With r²SCAN, we obtain for tetragonal BaCe2CuS5 [I4/mcm] a nearest neighbours (Cu–S) of 2.28 Å, a nearest neighbours (Ce–S) of 2.75 Å and a nearest neighbours (Ba–S) of 3.35 Å.